Calculated properties

- Pd2Se (space group P6_3/mmc, No. 194): PBEsol E_f -0.18 eV/atom
- Ba2AcPaAs4 (space group P2/m, No. 10): r²SCAN+rVV10 E_f -1.46 eV/atom
- Mg6S2SeTe3 (space group P3m1, No. 156): PET-OMat-S (machine-learned potential) E_f -1.07 eV/atom
- Ca3CuO4 (space group Pmmm, No. 47): r²SCAN E_f -2.60 eV/atom
- Ti4AsPS4 (space group P2/m, No. 10): HSE06+D3(BJ) E_f -1.38 eV/atom
- AlWO4 (space group Cmmm, No. 65), ISPIN = 1: r²SCAN E_f -2.66 eV/atom
- GaPSSe3 (space group P1, No. 1): r²SCAN E_f -0.40 eV/atom
- Y6PtSe2S3 (space group C2/m, No. 12): r²SCAN E_f -2.03 eV/atom